Simulation summary

With r²SCAN+rVV10, we obtain for Na3Y2ScSe6 [C2/m, No. 12] a mean onsite force constant of the sodium atoms of 32 N/m, a mean onsite force constant of the yttrium atoms of 129 N/m, a mean onsite force constant of the scandium atoms of 105 N/m and a mean onsite force constant of the selenium atoms of 95 N/m.

With r2SCAN, we obtain for AgZn2GaSe4 [Pm, No. 6] a mean onsite force constant of the silver atoms of 65 N/m, a mean onsite force constant of the zinc atoms of 92 N/m, a mean onsite force constant of the gallium atoms of 137 N/m and a mean onsite force constant of the selenium atoms of 130 N/m.